Calculated properties

When $\mathrm{Al_{Cu}}$ in tetragonal AgCuAl$_2$Te$_4$ [I-42m, #121] (in the growth that favours it most) is calculated with r2SCAN+rVV10 with HSE06 band edges, the formation energy with Fermi level at valence band top (charge +2) is -0.06 eV, the formation energy with Fermi level at valence band top (charge +1) is 1.32 eV, the formation energy with Fermi level at valence band top (charge 0) is 2.04 eV, the formation energy with Fermi level at valence band top (charge -1) is 3.69 eV and the formation energy with Fermi level at valence band top (charge -2) is 5.64 eV.
When $\mathrm{S_{P}}$ in monoclinic Ba$_2$GeP$_2$ [P2$_1$/c, #14] (site 4e at 0.24 0.6 0.66, in the growth that favours it most) is calculated with r2SCAN+rVV10 with HSE06 band edges, the formation energy with Fermi level at valence band top (charge +1) is 0.67 eV and the formation energy with Fermi level at valence band top (charge -1) is 2.16 eV.
We ran r2SCAN with HSE06 band edges on $\mathrm{S_{F}}$ in orthorhombic perovskite potassium calcium fluoride (site 8d at 0.21 0.54 0.71, in the growth that favours it most) (remark: further charges may be stable) and found that its formation energy with Fermi level at valence band top (charge +3) is -5.94 eV, its formation energy with Fermi level at valence band top (charge +2) is -3.58 eV, its formation energy with Fermi level at valence band top (charge 0) is 2.59 eV and its formation energy with Fermi level at valence band top (charge -1) is 7.55 eV.
We ran r2SCAN+rVV10 with HSE06 band edges on $\mathrm{H_{i}}$ in α-lanthanum sesquisulfide (in the growth that favours it most) and found that its formation energy with Fermi level at valence band top (charge +1) is -0.16 eV and its formation energy with Fermi level at valence band top (charge -1) is 2.59 eV.
We ran r2SCAN with HSE06 band edges on $\mathrm{Va_{B}}$ in monoclinic Pb$_4$O(BO$_3$)(PO$_4$) [P2$_1$/c, #14] (in the growth that favours it most) and found that its formation energy with Fermi level at valence band top (charge +3) is 0.88 eV, its formation energy with Fermi level at valence band top (charge +2) is 1.05 eV, its formation energy with Fermi level at valence band top (charge +1) is 1.95 eV, its formation energy with Fermi level at valence band top (charge 0) is 3.52 eV, its formation energy with Fermi level at valence band top (charge -1) is 4.73 eV and its formation energy with Fermi level at valence band top (charge -2) is 6.40 eV.
We ran r2SCAN with HSE06 band edges on $\mathrm{Va_{O}}$ in hexagonal SrZr$_6$O$_2$F$_{22}$ [P6$_3$mc, #186] (site 2b at 1/3 2/3 0.35, in the growth that favours it most) (remark: further charges may be stable; The perfect crystal gains by a distortion that a defect or a carrier set off in another calculation, so it is probably unstable at 0 K, and these numbers are for the undistorted form) and found that its formation energy with Fermi level at valence band top (charge +2) is -10.43 eV, its formation energy with Fermi level at valence band top (charge +1) is -4.68 eV and its formation energy with Fermi level at valence band top (charge 0) is 0.74 eV.
We ran r2SCAN with HSE06 band edges on $\mathrm{H_{i}}$ in tetragonal STO (SrTiO$_3$) [P4mm, #99] (in the growth that favours it most) (remark: By its imaginary polar vibration the perfect crystal would distort at 0 K, and these numbers are for the undistorted form) and found that its formation energy with Fermi level at valence band top (charge +1) is -1.22 eV and its formation energy with Fermi level at valence band top (charge 0) is 2.13 eV.
We ran r2SCAN with HSE06 band edges on $\mathrm{Va_{Cd}}$ in monoclinic Mg$_5$CdO$_6$ [C2/m, #12] (in the growth that favours it most) (remark: further charges may be stable) and found that its formation energy with Fermi level at valence band top (charge +2) is 4.06 eV, its formation energy with Fermi level at valence band top (charge -1) is 3.76 eV and its formation energy with Fermi level at valence band top (charge -2) is 5.07 eV.
We ran r2SCAN with HSE06 band edges on $\mathrm{Pt_{i}}$ in tetragonal platinum(II) sulfide (in the growth that favours it most) (remark: further charges may be stable) and found that its formation energy with Fermi level at valence band top (charge +2) is 2.42 eV, its formation energy with Fermi level at valence band top (charge +1) is 2.88 eV and its formation energy with Fermi level at valence band top (charge 0) is 3.94 eV.
When $\mathrm{F_{O}}$ in aragonite calcium carbonate (site 4c at 0.1 0.25 0.58, in the growth that favours it most) is calculated with r2SCAN with HSE06 band edges (remark: further charges may be stable), the formation energy with Fermi level at valence band top (charge 0) is 2.74 eV and the formation energy with Fermi level at valence band top (charge -1) is 5.60 eV.
We ran r2SCAN with HSE06 band edges on $\mathrm{Ag_{i}}$ in tetragonal AgBiF$_4$ [P4/mmm, #123] (in the growth that favours it most) (remark: further charges may be stable) and found that its formation energy with Fermi level at valence band top (charge 0) is 2.78 eV.
When $\mathrm{Ta_{W}}$ in 2H-tungsten diselenide (in the growth that favours it most) is calculated with r2SCAN+rVV10 with HSE06 band edges, the formation energy with Fermi level at valence band top (charge 0) is 0.25 eV and the formation energy with Fermi level at valence band top (charge -1) is 0.34 eV.
When Te on Se's site in Ga2TeSe2 [I41md] (in the growth that favours it most) is calculated with r2SCAN+rVV10 with HSE06 band edges, the formation energy with Fermi level at valence band top (charge +2) is 0.89 eV, the formation energy with Fermi level at valence band top (charge +1) is 0.34 eV, the formation energy with Fermi level at valence band top (charge 0) is 0.14 eV, the formation energy with Fermi level at valence band top (charge -1) is 2.75 eV and the formation energy with Fermi level at valence band top (charge -2) is 4.74 eV.
When $\mathrm{N_{O}}$ in orthorhombic Sr$_2$Bi$_2$O$_7$ [Imma, #74] (site 4e at 0 0.25 0.85, in equilibrium with the phases into which the crystal would decompose) is calculated with r2SCAN with HSE06 band edges (remark: further charges may be stable), the formation energy with Fermi level at valence band top (charge +2) is 1.24 eV.
When a Si vacancy in pabstite (SnBaSi3O9) (in the growth that favours it most) is calculated with r2SCAN with HSE06 band edges, the formation energy with Fermi level at valence band top (charge +2) is 3.05 eV, the formation energy with Fermi level at valence band top (charge +1) is 4.60 eV, the formation energy with Fermi level at valence band top (charge 0) is 6.26 eV, the formation energy with Fermi level at valence band top (charge -1) is 8.79 eV, the formation energy with Fermi level at valence band top (charge -2) is 11.88 eV and the formation energy with Fermi level at valence band top (charge -3) is 16.34 eV.
When $\mathrm{Va_{O}}$ in Ruddlesden-Popper SrLa$_2$Al$_2$O$_7$ (site 2b at 0 0 0.5, in the growth that favours it most) is calculated with r2SCAN with HSE06 band edges (remark: further charges may be stable), the formation energy with Fermi level at valence band top (charge +2) is -6.26 eV, the formation energy with Fermi level at valence band top (charge +1) is -2.62 eV and the formation energy with Fermi level at valence band top (charge 0) is 1.57 eV.